Simulation summary

Compound	Space group	Case	Method	Result
Cu₂Pd₃	R3̄m	at p = 8 GPa	PBEsol+DMFT	Sommerfeld constant 10.145 mJ/(mol K²)
dirhodium trisulfide (Rh2S3)	R3̄c	-	r2SCAN	CV at 50 K 13.5 J/(mol K); CV at 100 K 45.5 J/(mol K); CV at 200 K 90.0 J/(mol K); CV at 298 K 106.5 J/(mol K); CV at 600 K 120.0 J/(mol K); CV at 1000 K 123.0 J/(mol K)
Cu₂BaAs₂	I4/mmm	-	r2SCAN	energy above hull (E_hull) 8 meV per atom; cohesive energy of the solid 3.73 eV per atom; D(EF) 0.48 per eV per atom; bare electronic specific heat coefficient γ 5.65 mJ/(mol K²); density 6.61 g/cm3
ScPtCa₂O₆	P2₁/c	-	r2SCAN	energy above hull (E_hull) 17 meV per atom; cohesive energy of the solid 5.61 eV per atom; D(EF) 0.43 per eV per atom; bare electronic specific heat coefficient γ 10.1 mJ/(mol K²); density 5.79 g/cm3; DFT+SOC formation energy -2.538 eV per atom